DFT results

[DFT (r2SCAN)] C5Lu2Ni2Sc2 (Pmm2, #25): cell volume (11 atoms) = 137.1 Å³
[DFT (LDA)] Al6NiRu (P-6m2, #187): cell volume V (8 atoms) = 115.2 Å³
[DFT (r2SCAN)] LiNa3O5W (P-1, #2): conventional cell volume = 226.4 Å³, number of formula units Z = 2
[DFT (r2SCAN)] hcp Hf (P63/mmc) (remark: doubtful): unit cell volume (2 atoms) = 44.46 Å³
[DFT (r2SCAN)] Al7O48SbTa16 (Fmmm, #69): unit-cell volume (Z = 4) = 3125 Å³
[PET-OMAD-S (machine-learned potential)] Ag2CuIn (P3m1, #156): volume of the conventional unit cell = 206.1 Å³, number of atoms in the cell = 12, volume per atom = 17.18 Å³
[PET-MAD-S 1.6 (machine-learned potential)] WAl2 (Fm-3m): volume of the conventional unit cell = 221.4 Å³, number of atoms in the cell = 12
[HSE12s+SOC] BeCd4Te6Zn (Cm, #8): unit cell volume (Z = 2) = 760.2 Å³
[DFT (r2SCAN)] CLa2 (R-3m, #166): volume of the unit cell (hexagonal axes) = 254.1 Å³, number of formula units Z = 3
[PET-OMat-S (machine-learned potential)] FeMn2Pt (Pmmm, #47) (remark: not the ground state): unit cell volume (Z = 1) = 47.67 Å³
[DFT-PBEsol] HfSi6TaTi (P2, #3): volume of the conventional unit cell (Z = 1) = 132.3 Å³
[DFT-PBEsol] CV (P-6m2, #187): unit cell volume = 18.21 Å³, number of atoms in the cell = 2
[DFT-PBEsol] KLiNb2O6 (R3, #146): unit cell volume (hexagonal axes) = 370.8 Å³, number of formula units Z = 3
[DFT-PBEsol] CoNi2Sn6 (Immm, #71): unit cell volume = 351.0 Å³, number of formula units Z = 2
[PET-OMAD-S (machine-learned potential)] InSe (I4/mcm, #140): volume of the unit cell (Z = 8) = 422.7 Å³
[r²SCAN+rVV10] C8O5Rb2Si2 (R3, #146): unit cell volume (hexagonal axes, Z = 3) = 701.8 Å³
[DFT (r2SCAN)] Ba2O9SnZr3 (P4/mmm, #123): unit cell volume = 220.3 Å³, number of formula units Z = 1
[SevenNet-l3i5 (machine-learned potential)] MnNi4Au (P-1) (remark: not the ground state): conventional cell volume = 74.25 Å³, number of formula units Z = 1
[DFT (r2SCAN)] B8Si2Y5 (P4/mbm, #127): cell volume V = 425.4 Å³, number of atoms in the cell = 30
[optB88-vdW] B2 PtTi: unit cell volume (2 atoms) = 32.09 Å³
[DFT (LDA)] InAl4As4Sb (I-4m2): volume of the conventional unit cell = 489.0 Å³, number of atoms in the cell = 20
[DFT (r2SCAN)] AlMg2Sc (Pmmm, #47): cell volume = 82.04 Å³, number of atoms in the cell = 4, volume per atom = 20.51 Å³
[DFT (r2SCAN)] scheelite-type LuVO4 (I41/a): unit cell volume = 273.2 Å³, number of atoms in the cell = 24, volume per atom = 11.38 Å³
[DFT (r2SCAN)] Ca3S8SnSr3 (R-3m, #166): unit cell volume (hexagonal axes, Z = 3) = 1185 Å³
[GFN1-xTB (tight binding)] BGaIn4N6 (P3, #143): volume of the unit cell = 170.5 Å³, number of atoms in the cell = 12, volume per atom = 14.21 Å³
[OFR2] TeI4 (I41/amd): unit cell volume (Z = 16) = 3366 Å³, volume per atom = 42.08 Å³
[WC] InGaAl2AsP2Sb (Pm): volume of the unit cell = 394.8 Å³, number of formula units Z = 2, volume per atom = 24.67 Å³
[DFT (r2SCAN)] InMnSe3Zr (Cmcm, #63): cell volume V = 582.0 Å³, number of atoms in the cell = 24, volume per atom = 24.25 Å³
[HSE06+D3] In2O40Sn19Sr19 (P1, #1): unit cell volume (Z = 1) = 1514 Å³
[r²SCAN+rVV10] corundum-type O3V2 (R-3c, #167): unit cell volume (hexagonal axes) = 294.6 Å³, number of formula units Z = 6, volume per atom = 9.820 Å³
[DFT (r2SCAN)] C4O12PbSr3 (R32, #155): unit cell volume (hexagonal axes) = 885.0 Å³, number of formula units Z = 3
[DFT (r2SCAN)] Ag8Al7Cd16O32Pt (Cm, #8): volume of the unit cell = 1783 Å³, number of atoms in the cell = 128, volume per atom = 13.93 Å³